formula; symmetry; system; theory; remark; result
gallium antimonide GaSb; -; V(Sb)-Zn(Ga) pair; HSE; "the host may rearrange around Zn_Ga–v_Sb(-2); v_Sb(-1) can rearrange into a lower defect; v_Sb can rearrange into a lower defect"; binding energy (positive if they attract) (Zn_Ga(-1) + v_Sb(-1) → Zn_Ga–v_Sb(-2)) 0.32 eV
Cu2SnSeS2; #36; holes; r²SCAN+SOC; The undoped crystal's own electrons and holes change the coefficient by 10 μV/K or more up to 10¹⁹ per cm³ at 300 K, up to 10²⁰ at 600 K and up to 10²⁰ at 900 K, and the second set's often at heavier doping and lower temperature too. Those values, of which some even have their sign reversed, hang on the gap, and on giving electrons and holes the same relaxation time. r2SCAN usually makes a gap too narrow. HSE06 gives these bands a gap of 0.60 eV; "highest power factor over relaxation time (300 K) 10 ×10¹⁰ W/(m K² s); highest power factor over relaxation time (600 K) 29 ×10¹⁰ W/(m K² s); highest power factor over relaxation time (900 K) 44 ×10¹⁰ W/(m K² s)"
rubidium titanium selenide Rb3TiSe3; #12; -; r²SCAN+rVV10; -; "electron mass (at 3° from [101]) 0.76 m_e; electron mass (along b) 1.1 m_e; electron mass (along [10−1]) 3.5 m_e"
sodium aluminum germanide NaAlGe; #129; -; r²SCAN; -; "elastic constant (C11) 102 GPa; elastic constant (C12) 22.4 GPa; elastic constant (C13) 17.5 GPa; elastic constant (C33) 67.3 GPa; elastic constant (C44) 23.1 GPa; elastic constant (C66) 20.6 GPa"
T-YTaO4; I41/a; Mg on Y's site, in the growth that favours it most; r²SCAN with HSE06 band edges; -; formation energy with Fermi level in mid gap 0.64 eV
strontium plutonium chloride SrPuCl6; #148; -; r²SCAN+rVV10; -; net magnetic moment 0.50 μB/atom
barium silver phosphide BaAgP; #187; -1.5% uniaxial strain along [0001]; r²SCAN; -; calculated band gap 0.37 eV
indium vanadium chloride InVCl4; #15; -; r²SCAN+U+rVV10; -; "effective density of valence states at 300 K 7.1e+19 per cm³; distance to the next valence band of its spin 0.27 eV; distance to the valence top of the other spin 0.15 eV"
Ag2InAsS4; #1; -; r²SCAN; signs depend on the cell's orientation; "ions' part of the Pockels coefficient (r11) 5.30 pm/V; ions' part of the Pockels coefficient (r32) 2.40 pm/V; ions' part of the Pockels coefficient (r43) 1.95 pm/V; ions' part of the Pockels coefficient (r31) 3.56 pm/V; ions' part of the Pockels coefficient (r12) 3.46 pm/V; ions' part of the Pockels coefficient (r53) 2.45 pm/V"
C12H16O3S; #4; -; r²SCAN+SOC; -; r2SCAN gap with the coupling 3.96 eV
iron sulfide Fe3S8; #148; -; r²SCAN; -; "states at the Fermi level per eV per atom of its element (Fe 3d) 0.28; states at the Fermi level per eV per atom of its element (S 3p) 0.046"
thallium terbium bismuth sulfide Tl3TbBi2S6; #12; -; r²SCAN+rVV10 shifted to the HSE06 gap; -; "refractive index at long wavelengths 3.16; electronic permittivity 9.98; refractive index at 589 nm 3.79; birefringence at long wavelengths 0.041; birefringence at 589 nm 0.042; onset of direct absorption at 1 per μm 2.13 eV"